First-principles data

* 4H-stannic selenide in P6₃mc, No. 186: r²SCAN+rVV10 cell volume (6 atoms) 157.8 Å³
* RhTl₃O₃ in P2₁/m, No. 11: r²SCAN+rVV10 cell volume (Z = 2) 247.8 Å³, volume per atom 17.70 Å³
* CsKSe in P4/nmm: PET-OMat-S (machine-learned potential) cell volume (Z = 2) 248.5 Å³, volume per atom 41.41 Å³
* Y2MnAsO8 in I-4m2: PET-OMat-S (machine-learned potential) cell volume 323.5 Å³, number of atoms in the cell 24
* TaNbN2 in Pmm2: r²SCAN cell volume 43.37 Å³, number of formula units Z 1
* MoGeSi in I4mm, No. 107: LDA cell volume (Z = 2) 82.78 Å³
* ordered Sn₀.₅Ge₀.₂₅Si₀.₂₅O₂ in Pmmm, No. 47: BLYP cell volume (12 atoms) 138.1 Å³, volume per atom 11.51 Å³
* InAl2BAs4 in P3m1: PET-OMat-S (machine-learned potential) cell volume (Z = 1) 180.4 Å³, volume per atom 22.55 Å³
* PbCdK₂ in Cmcm, No. 63: SG4 cell volume 607.1 Å³, number of formula units Z 4
* Ag2Cu2TiS4 in I-42m: HSE06 cell volume (Z = 2) 364.3 Å³
* Fe₂HgSe₄ in I4̄, No. 82: r²SCAN+rVV10 cell volume (14 atoms) 348.7 Å³, volume per atom 24.91 Å³
* chalcopyrite copper aluminum selenide: r²SCAN+D3(BJ) cell volume 341.5 Å³, number of atoms in the cell 16
* Sn₆Al₂Zn₈SrBa₃ in Fmm2, No. 42: PBEsol cell volume 1878 Å³, number of formula units Z 4
* Ca₄₈Ge₇MoO₆₄ in Fm3̄m, No. 225: r²SCAN cell volume 6662 Å³, number of formula units Z 4
* Zn₅Pd₂Sc₄ in P2/m, No. 10: r²SCAN cell volume (11 atoms) 197.3 Å³
* Rh₅WMg₄ in P4/mmm, No. 123: r²SCAN cell volume (10 atoms) 146.7 Å³
* wurtzite CdTe in P63mc: PBE+D3(BJ) cell volume 140.8 Å³, number of formula units Z 2
* Co₇Fe in Cmmm, No. 65: r²SCAN cell volume 174.9 Å³, number of formula units Z 2
* In₂BaTe₂Se₂ in C2, No. 5: r²SCAN cell volume (14 atoms) 494.1 Å³, volume per atom 35.29 Å³
* fluorite-type SnO2 in Fm-3m: MACE-MPA-0 (machine-learned potential) cell volume (12 atoms) 132.4 Å³
* Cd4S2SeTe in P3m1: r²SCAN cell volume 227.4 Å³, number of formula units Z 1
* Cd₃Sn₂S₃Se₂ in Imm2, No. 44: r²SCAN cell volume 602.3 Å³, number of formula units Z 2
* SrGa3Ge in I4mm: r²SCAN cell volume 215.1 Å³, number of formula units Z 2, volume per atom 21.51 Å³
* InSi₅₄As₁₈ in P3̄m1, No. 164: r²SCAN cell volume (73 atoms) 1669 Å³
* Hf₂NaN₃ in P3̄m1, No. 164: PBEsol cell volume 74.62 Å³, number of atoms in the cell 6
* VHf₂CN₂ in P3m1, No. 156: MACE-MPA-0 (machine-learned potential) cell volume 65.69 Å³, number of formula units Z 1, volume per atom 10.95 Å³
* ordered SrZr₀.₅Ti₀.₅O₃ in P4/mmm, No. 123: rigid-ion Morse (force field) cell volume 132.1 Å³, number of atoms in the cell 10
* In3As2S in P-3m1: PBEsol cell volume 132.8 Å³, number of atoms in the cell 6
* Rb₂CsAs in Fm3̄m, No. 225: r²SCAN cell volume (Z = 4) 626.2 Å³
* VW₂Si₃ in Cm, No. 8: PET-OMAD-S (machine-learned potential) cell volume (12 atoms) 166.0 Å³
* ZnCu₂SiTe₂S₂ in C2, No. 5: r²SCAN+rVV10 cell volume 345.6 Å³, number of atoms in the cell 16
* Nb4Zn2AgAl6Si3 in Pmm2: PBE cell volume 253.0 Å³, number of atoms in the cell 16, volume per atom 15.81 Å³